Simulation summary

Calculations on C32H16CuF12N8Sb2 [P-1] with r²SCAN+rVV10 yield a g(EF) of 0.11 per eV per atom.

Calculations on C on O's site in tetragonal BaTiO3 [P4mm] (site 2c at 0.5 0 0.52) with r²SCAN with HSE06 band edges (remark: By its imaginary polar vibration the perfect crystal would distort at 0 K, and these numbers are for the undistorted form) yield a ZPL for capture of a valence-band hole (initial charge state -2) of 2.47 eV, a Franck–Condon shift for hole capture at charge -2 of 0.83 eV, a mean energy of the phonons coupled to hole capture by a centre of charge -2 of 64 meV, a lower limit on the Huang–Rhys factor for hole capture by a center of charge -2 of 12.9, a classical energy barrier for hole capture by multiphonon emission at charge -2 of 0.82 eV and an emission peak energy for radiative hole capture in charge state -2 of 1.64 eV.

Calculations on AlCO4 [P-1] with r²SCAN+rVV10 yield a max. atomic moment of 0.59 μB, a magnetization of 0.03 T and a lowest energy among non-FM spin configurations, referenced to FM of -3 meV per magnetic atom.

Calculations on NbRuSi [P-6m2] (+2% biaxial strain in the (10-10) plane) with rev-vdW-DF2 yield a lowest zone-center optical phonon frequency (negative if imaginary) of 120.4 cm⁻¹.

With r²SCAN+rVV10, we obtain for Cs2Pt2NiSe4 [Fmmm] a harmonic average of the effective mass of holes over crystal directions of 1.021 m0.

Calculations on brownmillerite Sr2In2O5 [Ima2] with derived from DFT (r²SCAN) yield a r²SCAN bandgap before the G₀W₀ correction of 1.47 eV.

With r²SCAN+rVV10, we obtain for Ba2NiRh [R3m] a real part of the dielectric function at 633 nm of 2.7 and an optical dielectric constant (imaginary part, 633 nm) of 12.

With r²SCAN+rVV10, we obtain for the (110) surface of Ag2HgGeTeS3 [Cm] (ending in half a plane of Hg over S, from the bulk band edges) a surface electron affinity χ of 5.1 eV.